Calculated properties

When tetragonal CaPdAlSi2 (space group I-4m2) is calculated with r²SCAN, the unit cell volume is 175.4 Å³ and the number of formula units Z is 2.
When cubic TiTaMoIr (space group F-43m) is calculated with LDA, the unit cell volume (Z = 4) is 242.3 Å³.
When hexagonal indium(II) telluride (space group P6_3/mmc) is calculated with PBE+D3(BJ), the unit cell volume is 283.4 Å³, the number of formula units Z is 4 and the volume per atom is 35.43 Å³.
We ran r2SCAN+D3(BJ) on triclinic C12H12Cl4CuN2 (space group P-1) and found that its unit cell volume is 347.9 Å³ and its number of atoms in the cell is 31.
We ran r²SCAN on cubic Cs2AgGe3Sb (space group P2_13) and found that its unit cell volume is 939.4 Å³ and its number of formula units Z is 4.
We ran r²SCAN on orthorhombic Nb5Ga (space group Cmmm) and found that its unit cell volume is 209.8 Å³ and its number of formula units Z is 2.
We ran r2SCAN+rVV10 on rhombohedral TaCO4 (space group R-3m) and found that its unit cell volume (hexagonal axes, 108 atoms) is 1593 Å³.
We ran rev-vdW-DF2 on CdI2-type platinic oxide and found that its unit cell volume is 35.09 Å³, its number of atoms in the cell is 3 and its volume per atom is 11.70 Å³.
We ran HSE06 on delafossite copper indium oxide and found that its unit cell volume (hexagonal axes, 12 atoms) is 164.6 Å³.
We ran r²SCAN on ScPt2In2 (space group P-3m1) and found that its unit cell volume (Z = 1) is 100.2 Å³.
When Ca7Bi2S10 (space group P-1) is calculated with r²SCAN, the unit cell volume (Z = 1) is 466.4 Å³ and the volume per atom is 24.55 Å³.
We ran SCAN+rVV10 on RbLi2PBr6 (space group R-3) and found that its unit cell volume (hexagonal axes) is 917.7 Å³, its number of formula units Z is 3 and its volume per atom is 30.59 Å³.
We ran GGA-PBE on orthorhombic SiGe (space group Pmma) and found that its unit cell volume is 88.31 Å³ and its number of formula units Z is 2.
When rhombohedral Hg4CdS5 (space group R3m) is calculated with Stillinger-Weber (force field), the unit cell volume (hexagonal axes) is 752.1 Å³, the number of formula units Z is 3 and the volume per atom is 25.07 Å³.
We ran GGA-PBE on columbite-type tin(IV) oxide and found that its unit cell volume is 148.5 Å³ and its number of atoms in the cell is 12.
When orthorhombic TiRhAl2 (space group Pmc2_1) is calculated with PET-OMat-S (machine-learned potential), the unit cell volume is 120.2 Å³ and the number of atoms in the cell is 8.